First-principles data

Q: What does SCAN give for MnSn2 intermetallic (I4/mcm) (remark: in its own antiferromagnetic order)?
A: The net magnetic moment per formula unit is 0.00 μB.